MnC6N2H4Br2 (space group P21); r2SCAN+rVV10 and HSE06; largest longitudinal e: 0.08 C/m²; largest thickness coupling k2: 0.4 %; largest clamped film e31f: 0.10 C/m²; largest harvesting figure: 0.19 GPa
cubic TaCoGe (space group F-43m); r²SCAN; largest longitudinal e: 0.29 C/m²; largest longitudinal d: 1.2 pC/N; largest shear d: 2.1 pC/N; size of hydrostatic d: 0.0 pC/N; largest longitudinal g: 5.0 mV m/N; largest thickness coupling k2: 0.1 %
triclinic ZnAl2Te3Se (space group P1); r2SCAN+rVV10 and r2SCAN; largest longitudinal e: 0.10 C/m²; largest longitudinal d: 1.5 pC/N; largest shear d: 2.7 pC/N; size of hydrostatic d: 0.5 pC/N; largest longitudinal g: 18.4 mV m/N; largest thickness coupling k2: 0.2 %
orthorhombic Ba2BiInS5 (space group Cmc2_1); r2SCAN+rVV10 and r2SCAN; largest longitudinal e: 0.34 C/m²; largest longitudinal d: 6.4 pC/N; largest shear d: 13.1 pC/N; size of hydrostatic d: 2.7 pC/N; largest longitudinal g: 49.5 mV m/N; largest thickness coupling k2: 0.6 %